HSE06 with spin–orbit coupling predicts that weberite-type Ag<sub>2</sub>Te<sub>2</sub>O<sub>7</sub> has an electron mass in the lightest direction of 0.39 m_e, an electron mass in the heaviest direction of 0.81 m_e, an electron density of states mass of 0.53 m_e, an effective density of conduction states at 300 K of 9.8e+18 per cm³, a hole mass of 5.6 m_e and a hole mass in the lightest direction of 3.7 m_e.